Mg3ScS4 (space group I4/mmm) / r2SCAN / formation enthalpy: -1.70 eV/atom